Calculations on Br6LiPuTl (space group P-31c) with r²SCAN+rVV10 shifted to the HSE06 gap yield a theoretical blueshift of the absorption onset from the bandgap of 0.31 eV, a direct absorption onset at α = 10 μm⁻¹ of 2.78 eV, an α at 589 nm (direct transitions only) of 3.9 per μm and an ideal solar cell efficiency for a 0.5 μm thick absorber with direct absorption only of 21.7 %. With r²SCAN+rVV10 shifted to the HSE06 gap, we obtain for Cs2TlPaS4 (space group P2/m) a theoretical blueshift of the absorption onset from the bandgap of 0.58 eV, a direct absorption onset at α = 10 μm⁻¹ of 3.21 eV, an α at 589 nm (direct transitions only) of 0.00 per μm and an ideal solar cell efficiency for a 0.5 μm thick absorber with direct absorption only of 8.2 %.